Calculated properties

When CsLiCl2 (space group P4/nmm) is calculated with DFT (r2SCAN), the static ε$_{r}$ is 7.
We ran DFT (PBEsol) on cubic diamond (C) ((001)-plane biaxial strain: +2%, cell clamped out of plane) and found that its static ε$_{r}$ is 6. Measurements on unstrained C (diamond, Fd-3m) find a static permittivity of 5.7 (CVD).
We ran hybrid DFT (HSE06) on tetragonal BaCN$_{2}$ and found that its static ε$_{r}$ is 13.
We ran DFT (PBEsol) on AlYO$_{3}$ (space group R32) (under uniaxial strain of -1% in the [0001] direction) and found that its static ε$_{r}$ is 18. In experiments on unstrained AlYO3 (Pnma), the static permittivity is 16 (300 K, at 10 GHz).
When SrMg2Cl6 (space group P-31m) is calculated with r²SCAN+rVV10, the static ε$_{r}$ is 7.
We ran DFT (r2SCAN) on BiGaO3 (space group Cm) and found that its static ε$_{r}$ is 37.
When RbCs$_{2}$Br$_{3}$ (space group I4/mmm) is calculated with DFT (PBE), the static ε$_{r}$ is 6.
We ran DFT (PBEsol) on GeSi$_{5}$N$_{8}$ (space group I-4) (+3% biaxial strain parallel to (100)) and found that its static ε$_{r}$ is 10.
When InPS$_{4}$ (space group I-4) is calculated with DFT (r2SCAN), the static ε$_{r}$ is 8.
We ran r²SCAN+rVV10 on InHg$_{2}$LiTe$_{4}$ (space group I-42m) and found that its static ε$_{r}$ is 16.
When PtNa$_{2}$Te$_{2}$ (space group Immm) is calculated with r²SCAN+rVV10, the static ε$_{r}$ is 11.
We ran DFT (r2SCAN) on Al$_{2}$PAs (space group P3m1) (-4.5% biaxial strain parallel to (11-20)) and found that its static ε$_{r}$ is 10.
We ran DFT (PBE) on SnHfSi$_{2}$O$_{8}$ (space group I-4m2) (shear strain of +1.5% between the [100] and [001] directions) and found that its static ε$_{r}$ is 12.
We ran DFT (r2SCAN) on MgZnO2 (space group R-3m) (-1.5% uniaxial strain along [0001]) and found that its static ε$_{r}$ is 15.
When NaOH·2H$_{2}$O (space group Amm2) is calculated with r²SCAN+rVV10, the static ε$_{r}$ is 9.
When AuNaTe (space group P2$_{1}$/m) is calculated with r²SCAN+rVV10, the static ε$_{r}$ is 17.
We ran DFT (PBE) on Nowotny–Juza ZnLiP (-2% biaxial strain parallel to (001)) and found that its static ε$_{r}$ is 15. Experiment gives unstrained ZnLiP (zincblende, F-43m) a static permittivity of 9.6.
We ran DFT (PBEsol) on Li$_{4}$AsH (space group I4$_{1}$/a) (ε = -2.25% along [001], all other strain components zero) and found that its static ε$_{r}$ is 24.
We ran DFT-LDA on AlInO$_{3}$ (space group R32) and found that its static ε$_{r}$ is 12.
When AlKF$_{4}$ (space group P2$_{1}$/c) is calculated with DFT (r2SCAN), the static ε$_{r}$ is 10.
We ran DFT (r2SCAN) on KSb2(PO4)(SO4)2 (space group P-1) and found that its static ε$_{r}$ is 14.
We ran DFT (r2SCAN) on zircon-type ZrSiO$_{4}$ and found that its static ε$_{r}$ is 12. When it is measured, the static permittivity is 12 (zircon, 293 K).
We ran r²SCAN+rVV10 on LaLiTe$_{2}$ (space group P2$_{1}$/c) and found that its static ε$_{r}$ is 16.
We ran DFT (PBE) on HfSiC$_{2}$ (space group R3m) (under uniaxial strain of +1% in the [1-100] direction) and found that its static ε$_{r}$ is 17.